r2SCAN meta-GGA run on O12 Rb1 Sb3 Zr2 (R-3c, no. 167) finished: total magnetic moment = 0.00 μB/formula unit
r2SCAN+rVV10 run on K4 Pu3 S8 Zr1 (R-3m, no. 166) finished: total moment μ_tot = 16.0 μB per formula unit
HSE06 hybrid DFT run on SrGa2O4 (P21/c) finished: magnetic moment = 0.00 μB per formula unit
r2SCAN meta-GGA run on Al1 In3 O6 (Ia-3, no. 206) finished: total spin moment = 0.00 μB per formula unit
r2SCAN+U run on Co1 Cs2 Fe2 O6 (I-42d, no. 122) finished: net magnetic moment = 0.00 μB per formula unit
r2SCAN meta-GGA run on Fe10 Ni7 O24 (C2/m, no. 12) finished: magnetic moment per formula unit = 0.00 μB
r2SCAN+rVV10 run on GeSi4C5 (I-4) finished: total moment μ_tot = 0.00 μB per formula unit
r2SCAN+rVV10 run on La1 Sb2 (Cmce, no. 64) finished: total spin moment = 0.00 μB/formula unit
DFT-LDA run on lepidocrocite (HFeO2) (Cmcm) (remark: not the ground state) finished: M_tot per f.u. = 4.54 μ_B
r2SCAN meta-GGA run on Hf3 N1 Si3 Ta2 (P63/mcm, no. 193) finished: net moment per formula unit = 0.00 μB
r2SCAN meta-GGA run on Ga5 Zr3 (Cmcm, no. 63) finished: total magnetic moment = 0.00 μB per formula unit
HSEsol run on MgP2 (Pna21) finished: net moment = 0.00 μB/formula unit